## VWHf2C4 (R-3m, no. 166)
r²SCAN results
unit-cell volume (hexagonal axes, 24 atoms): 262.9 Å³

## YZnSn (P63/mmc, no. 194)
r²SCAN results
unit-cell volume: 277.6 Å³
number of atoms in the cell: 12